Computed values

[r2SCAN meta-GGA] trigonal ordered LaAuSn0.5Ge0.5 (P3m1): bulk modulus = 78 GPa
[r2SCAN meta-GGA] tetragonal Pd2CuIn (P4/mmm): bulk modulus = 154 GPa